Li₅Tl₃Br₁₂ [No. 2] / r2SCAN+rVV10 / volume 26 Å³/atom
CaRh₂Ge₂ [No. 139], at the lattice parameters of CaRh₂Si₂ / PBEsol / density of states within about 0.2 eV of the Fermi level 0.313 states/eV per atom
SrSn₃ [No. 166] / r2SCAN / density 6.20 g/cm³ / energy above competing phases 63 meV/atom / cohesive energy 3.28 eV/atom / states at Fermi level 0.41 per eV per atom
iridium(III) sulfide (Ir₂S₃) [No. 60] / Boltzmann equation in r2SCAN / mean lattice thermal conductivity at 300 K by the Boltzmann equation in r2SCAN 27.80 W/(m K)
sodium hexachlorozirconate (Na₂ZrCl₆) [No. 14] / r2SCAN / net moment 0.0 μB/atom
Ba₃Er₄O₉ [No. 155] / PBE / density 7.52 g/cm³ / energy above competing phases 7 meV/atom
CaZrTeO6 [Pc] / HSE06 / calculated least direct gap 4.59 eV
sodium trithiophosphate (Na₃POS₃) [No. 36], gap: G0W0 / the Bethe-Salpeter equation (on r2SCAN's bands) / binding energy of the lowest singlet exciton by the Bethe-Salpeter equation 1.251 eV / height of the first bright exciton above the lowest singlet 249 meV / separation of the lowest singlet from the first that isn't dark 249 meV / total oscillator strength of the first bright exciton 0.19 per nm³ / best-polarised oscillator strength of the first bright exciton 0.6 per nm³ / height of the lowest singlet exciton above the lowest triplet 428.4 meV